Ca4Mg intermetallic (P-42_1c), (110) facet, 14.9 Å slab by HSE06 -> vacuum work function 2.8 eV
Co3Ni intermetallic (Pmma), (102) facet by r2SCAN -> vacuum work function 4.8 eV
C49-titanium disilicide, (110) facet, 17.0 Å slab by HSE06 -> vacuum work function 3.3 eV; vs lab value: TiSi2 (Fddd): work function 3.95 eV
Mg3Ru2 (P4132), (211) surface by r2SCAN -> vacuum work function 3.8 eV
Co2VGa intermetallic (Fm-3m), (100) facet, terminated by half a layer of Co, with VGa beneath by r2SCAN -> vacuum work function 4.1 eV
Zr8C3N2 (C2/m), (111) facet by r2SCAN -> vacuum work function 3.2 eV
HfB12 (Fm-3m), (110) surface, ending in 5 B over 5 B by r2SCAN -> vacuum work function 5.1 eV
NpGa2 (P6/mmm), (0001) surface, ending in Np over 2 Ga by r2SCAN -> vacuum work function 3.2 eV
Fe3CoSi4 (iron cobalt silicide) (R3), (01-12) facet, Si-terminated, with FeSi and Co beneath by r2SCAN -> vacuum work function 5.0 eV
titanium ditelluride, two-dimensional (2D) nanosheet by LDA -> vacuum work function 5.0 eV
KW3Si6 (potassium tungsten silicide) (C2/m), (001) facet by r2SCAN+rVV10 -> vacuum work function 2.5 eV
Zr2TaSi2 (zirconium tantalum silicide) (P4/mbm), (100) facet, 13.7 Å slab by vdW-DF-C09 -> vacuum work function 3.5 eV
Ba12Pd5Pt intermetallic (C2/m), (001) facet, terminated by 3 Ba, with Pd2Pt beneath by r2SCAN+rVV10 -> vacuum work function 2.5 eV
SrHfPt intermetallic (P4/nmm), (001) facet, Sr-terminated, with Pt beneath by r2SCAN -> vacuum work function 2.1 eV
Nb3Al2C (niobium aluminum carbide) (P4_132), (001) facet, 7.1 Å slab by HISS -> vacuum work function 4.0 eV
HfTa2MoC4 (hafnium tantalum molybdenum carbide) (C2/m), (010) facet, 7.9 Å slab by r2SCAN+SOC -> vacuum work function 3.8 eV